orthorhombic CsTlTiO$_3$ in Cmcm by r²SCAN shifted to the HSE06 gap -> onset of direct absorption at 1 per μm 4.47 eV, calculated onset above band gap 0.43 eV, onset of direct absorption at 10 per μm 4.72 eV, direct absorption at 589 nm 0.00 per μm, efficiency of an ideal solar cell 0.5 μm thick by direct absorption 0.0 %
triclinic C$_{10}$H$_8$ClNO in P$\bar{1}$ by r²SCAN+rVV10 shifted to the HSE06 gap -> onset of direct absorption at 1 per μm 3.94 eV, calculated onset above band gap 0.05 eV, onset of direct absorption at 10 per μm 3.96 eV, direct absorption at 589 nm 0.00 per μm, efficiency of an ideal solar cell 0.5 μm thick by direct absorption 0.1 %
orthorhombic strontium sulfite in Pnma by r²SCAN shifted to the HSE06 gap -> onset of direct absorption at 1 per μm 6.26 eV, calculated onset above band gap 0.02 eV, onset of direct absorption at 10 per μm 6.41 eV, direct absorption at 589 nm 0.00 per μm, efficiency of an ideal solar cell 0.5 μm thick by direct absorption 0.0 %
monoclinic SrBrCl in P2$_1$/m by r²SCAN+rVV10 shifted to the HSE06 gap -> onset of direct absorption at 1 per μm 6.34 eV, calculated onset above band gap 0.07 eV, onset of direct absorption at 10 per μm 6.74 eV, direct absorption at 589 nm 0.00 per μm, efficiency of an ideal solar cell 0.5 μm thick by direct absorption 0.0 %